- MoTeO6 (R-3, #148), O self-interstitial (O_i): r2SCAN with HSE06 band edges (3+/2+) CTL above the VBM 0.81 eV, (3+/2+) CTL below the CBM 2.06 eV, (2+/+) CTL above the VBM 1.46 eV, (2+/+) CTL below the CBM 1.41 eV
- NiAsO4 (P21/c, #14): r2SCAN+U maximum local magnetic moment 1.07 μB, magnetization 0.21 T, lowest energy among non-FM spin configurations, referenced to FM 3 meV per magnetic atom
- YAs3O9 (Cc, #9): DFT (r2SCAN) band gap pressure coefficient 5.5 meV/GPa, theoretical ∂E_g/∂(ln V) -0.16 eV, theoretical derivative of the smallest direct gap with respect to ln V -0.26 eV, B 28.5 GPa
- Y5Ru2O12 (C2/m), at 600 K: DFT (r2SCAN) κ_L along a 4.7 W/mK, κ_L,b 6.8 W/mK, lattice part of the thermal conductivity along c 4.0 W/mK
- Cs2LiAsO4 (Cmc21): DFT (r2SCAN) bulk elastic modulus 34 GPa
- K2AcSbSe4 (P2/m, #10): DFT (PBEsol) v_t (polycrystal) 1.967 km/s, Debye temperature from elastic constants 207.0 K
- CaLaAsSe (R3m, #160): r2SCAN+rVV10 and r2SCAN vibrational frequency with the highest IR intensity 170 1/cm, intensity of the strongest IR band 835 km/mol, infrared intensity sum 1542 km/mol, highest polar longitudinal optical phonon frequency 248 1/cm
- CaAl4S7 (Pmn21, #31), Al vacancy (VAl), Wyck. 4b, frac. coords. 0.25 0.84 0.73: r2SCAN with HSE06 band edges 0–0 transition energy for electron capture starting from charge state +1 2.32 eV, structural relaxation energy after a defect of charge +1 captures an electron 1.81 eV
- Sb in place of Si at the interface of NiSi(101) on Si(111), 0.97×10¹⁴ per cm²: DFT (r2SCAN) (remark: an idealized interface; this method failed its lab check) segregation energy from bulk Si -0.88 eV, impurity segregation energy (interface minus bulk NiSi) -1.31 eV, change in electron barrier height upon doping 0.01 eV
- Y3Cu4Ge4 (Immm, #71): DFT (r2SCAN) volume per atom 18.1 A^3/atom
- NaScIn2Br6 (R3, #146): r2SCAN+rVV10 shifted to the HSE06 gap direct optical absorption onset E_onset at 1 μm⁻¹ 3.62 eV, theoretical energy difference ΔE (absorption onset minus band gap) 0.09 eV, direct optical absorption onset E_onset at 10 μm⁻¹ 3.71 eV, direct-transition absorption coefficient α(589 nm) 0.00 per μm, ideal solar conversion efficiency of a 0.5 micron thick PV cell without phonon-assisted absorption 0.9 %
- LaCuO3 (Pm-3m), neutral O vacancy, O-rich: DFT (r2SCAN) (remark: Another defect let the crystal relax to a form that is 16 meV per atom lower, so the crystal is unstable at 0 K, and these numbers are for the undistorted form) formation energy before relaxation 2.35 eV, Δμ_tot 0.0 μB
- Y2RhIrZn (Imm2, #44): DFT (r2SCAN) Im ε_inter at ħω = 0.5 eV 32, Im ε_inter at ħω = 0.75 eV 38, Im ε_inter at ħω = 1 eV 37, Im ε_inter at ħω = 1.25 eV 21, Im ε_inter at ħω = 1.5 eV 16, Im ε_inter at ħω = 2 eV 14
- Sc2Ag3Sn3 (Pmmm, #47): DFT (r2SCAN) elastic stiffness C11 123 GPa, elastic stiffness C12 58.1 GPa, elastic stiffness C13 70.3 GPa, elastic stiffness C22 109 GPa, elastic stiffness C23 64.5 GPa, elastic stiffness C33 118 GPa
- Te2Se (P63mc, #186): r2SCAN+rVV10 hole effective mass m_h* in the (001) plane 0.44 m₀, c-axis hole effective mass 0.40 m₀
- Fr2KV3F12 (R-3, #148): hybrid DFT (HSE06) theoretical lowest direct bandgap 3.33 eV, theoretical band-gap energy (incl. SOC) 3.33 eV
- KSb2(PO4)(SO4)2 (P-1), (010) surface, ending in half a plane of O over half a plane of O and OS, from the bulk band edges: DFT (r2SCAN) surface ionisation energy 7.85 eV
- Na2SrZrF8 (I-4): r2SCAN shifted to the HSE06 gap zero-frequency electronic refractive index 1.45, high-frequency dielectric constant 2.10, refractive index at 589 nm 1.46, optical birefringence (λ → ∞) 0.007, optical birefringence at 589 nm 0.008, Abbe number 89
- Np2N (P-3m1, #164): DFT (r2SCAN) mean interband ε″ (800–2500 nm) 37
- PbCd3SSe3 (P3m1, #156): hybrid DFT (HSE06) theoretical E_g (direct) 1.987 eV, orientationally averaged effective hole mass (harmonic average) 0.789 m₀
- Ni7GeSb2P2 (I4/mmm, #139): DFT (r2SCAN) V_zz at the Ge nucleus 0.73 ×10²¹ V/m², η of the EFG at Ge 0.00, absolute value of eQV_zz/h at the germanium nucleus 3.44 MHz, frequency of the uppermost Ge NQR line 0.573 MHz, V_zz at the Sb nucleus 4.64 ×10²¹ V/m², η of the EFG at Sb 0.00
- MgPd2Sn (Fm-3m, #225): BEEF-vdW density of states N(E) averaged over approximately E_F ± 0.2 eV 0.367 states/eV per atom, mean Fermi velocity ⟨v_F⟩ 9.392 10⁵ m/s
- Rb5PaO5 (C2/c, #15): hybrid DFT (HSE06) theoretical band gap E_g 3.06 eV
- TaCr3Pt12 (P4/mmm): DFT (r2SCAN) nearest-neighbour bond length d(Cr–Pt) 2.72 Å, nearest-neighbour spacing d(Pt–Pt) 2.75 Å, nearest-neighbour bond length d(Ta–Pt) 2.76 Å